{"formula": "Fe2CoNi", "sg": "P3m1", "xc": "MACE-MPA-0 (machine-learned potential)", "unit cell volume [Å³]": 46.49, "number of formula units Z": 1}
{"formula": "C6H6BrN", "sg": "P21/m, monoclinic", "xc": "PET-OMAD-S+D3(BJ) (machine-learned potential)", "cell volume V (28 atoms) [Å³]": 294.8}
{"formula": "HgSc2Se2Te2", "sg": "C2", "xc": "r²SCAN+rVV10", "cell volume V [Å³]": 455.4, "number of formula units Z": 2, "volume per atom [Å³]": 32.53}
{"formula": "Ti3CoZn2", "sg": "P4/mmm", "xc": "r2SCAN meta-GGA", "unit cell volume (Z = 1) [Å³]": 88.50}
{"formula": "Al4PAs2Sb", "sg": "R3m", "xc": "SevenNet-l3i5 (machine-learned potential)", "unit cell volume (hexagonal axes) [Å³]": 585.0, "number of formula units Z": 3}
{"formula": "FeMo2Ni2", "sg": "C2/m, monoclinic", "xc": "PET-OMat-S (machine-learned potential)", "remark": "not the ground state", "volume of the conventional unit cell [Å³]": 127.6, "number of atoms in the cell": 10}
{"formula": "TiNbMoCu", "sg": "Pmmm, orthorhombic", "xc": "SevenNet-l3i5 (machine-learned potential)", "conventional cell volume [Å³]": 252.7, "number of formula units Z": 4}
{"formula": "BaSrAl4O8", "sg": "P-31m, trigonal", "xc": "rMS-RPBEl", "unit-cell volume [Å³]": 197.7, "number of formula units Z": 1}
{"formula": "Ni5PtSi3", "sg": "Amm2, orthorhombic", "xc": "r²SCAN+rVV10", "conventional cell volume [Å³]": 209.5, "number of formula units Z": 2}
{"formula": "PrPt", "sg": "Pnma", "xc": "HSE06+D3", "volume of the conventional unit cell (Z = 4) [Å³]": 186.2}
{"formula": "Cs2PbSnCl6", "sg": "P4/mmm, tetragonal", "xc": "PET-OMAD-S (machine-learned potential)", "unit cell volume (10 atoms) [Å³]": 344.7}
{"formula": "InGa3VSb5", "sg": "R3m, rhombohedral", "xc": "DFT (PBEsol)", "unit cell volume (hexagonal axes, 30 atoms) [Å³]": 891.4}
{"formula": "LuCoGe2", "sg": "Cmcm, orthorhombic", "xc": "r2SCAN meta-GGA", "unit cell volume (Z = 4) [Å³]": 270.2}
{"formula": "CdZn2O3", "sg": "Cm, monoclinic", "xc": "MACE-MPA-0 (machine-learned potential)", "conventional cell volume [Å³]": 331.1, "number of atoms in the cell": 24, "volume per atom [Å³]": 13.80}
{"formula": "KIn4(PF6)4I", "sg": "I4", "xc": "r²SCAN+rVV10", "volume of the unit cell (Z = 2) [Å³]": 1078}
{"formula": "Zn3Te", "sg": "P4/mmm", "xc": "r²SCAN+rVV10", "volume of the conventional unit cell (4 atoms) [Å³]": 82.48}
{"formula": "Cd2GeSiAsP3", "sg": "P1, triclinic", "xc": "r2SCAN meta-GGA", "cell volume V [Å³]": 179.9, "number of formula units Z": 1}
{"formula": "NbSi", "sg": "Cmcm, orthorhombic", "xc": "r2SCAN meta-GGA", "unit cell volume [Å³]": 122.7, "number of atoms in the cell": 8}
{"formula": "MnCoBi4", "sg": "P2/m", "xc": "SevenNet-l3i5 (machine-learned potential)", "remark": "doubtful: it relaxed to a cell whose proportions differ from the given one's by over 8%", "volume of the conventional unit cell [Å³]": 149.0, "number of formula units Z": 1}
{"formula": "Y2Ni3B6", "sg": "Cmmm, orthorhombic", "xc": "r2SCAN meta-GGA", "unit cell volume (Z = 2) [Å³]": 230.5}
{"formula": "Hg2ZnSTe2", "sg": "P3m1, trigonal", "xc": "Stillinger-Weber (force field)", "unit-cell volume (6 atoms) [Å³]": 172.6}
{"formula": "Ba2TiSnSe6", "sg": "Fm-3m, cubic", "xc": "DFT (PBEsol)", "unit cell volume [Å³]": 1087, "number of formula units Z": 4}
{"formula": "Sr3YAlNb4SiO14", "sg": "P21, monoclinic", "xc": "r2SCAN meta-GGA", "volume of the unit cell (48 atoms) [Å³]": 632.6}
{"formula": "WSeTe", "sg": "C2/m, monoclinic", "xc": "rVV10", "unit cell volume [Å³]": 295.2, "number of atoms in the cell": 12}
{"formula": "ZnSn2Sb2", "sg": "P-3m1, trigonal", "xc": "r2SCAN meta-GGA", "unit cell volume (5 atoms) [Å³]": 134.8}
{"formula": "Mn2Co5GeB2", "sg": "P4/mbm, tetragonal", "xc": "r2SCAN meta-GGA", "unit cell volume (Z = 2) [Å³]": 203.0, "volume per atom [Å³]": 10.15}
{"formula": "SrPdAl3", "sg": "I4mm", "xc": "r²SCAN+rVV10+SOC", "unit cell volume [Å³]": 207.3, "number of atoms in the cell": 10}
{"formula": "CsKPdGe2", "sg": "P-6m2, hexagonal", "xc": "DFT-LDA", "unit cell volume (Z = 1) [Å³]": 194.7}
{"formula": "SrPbF4", "sg": "P4/nmm, tetragonal", "xc": "r²SCAN+D3(BJ)", "cell volume V [Å³]": 190.8, "number of atoms in the cell": 12, "volume per atom [Å³]": 15.90}
{"formula": "Ca2ScSe3", "sg": "C2/m, monoclinic", "xc": "DFT-LDA", "conventional cell volume [Å³]": 267.7, "number of formula units Z": 2, "volume per atom [Å³]": 22.31}
{"formula": "NbMoN", "sg": "Pmn21, orthorhombic", "xc": "DFT-LDA", "unit cell volume (6 atoms) [Å³]": 74.29}
{"formula": "CdAl2O4", "sg": "Pnma, orthorhombic", "xc": "r2SCAN meta-GGA", "unit-cell volume [Å³]": 263.2, "number of formula units Z": 4}